## zirconium diphosphide in Pnma
MACE-MPA-0 (machine-learned potential) results
cell volume (Z = 4): 194.7 Å³

## RhNb2O7 in P21/c
r2SCAN+rVV10 results
unit-cell volume: 906.4 Å³
number of formula units Z: 8

## CsAuP2S7 in C2/c
r2SCAN+rVV10 results
volume of the conventional unit cell (44 atoms): 1149 Å³
volume per atom: 26.12 Å³

## pyrochlore yttrium dititanate
PBE0 results
cell volume: 1020 Å³
number of formula units Z: 8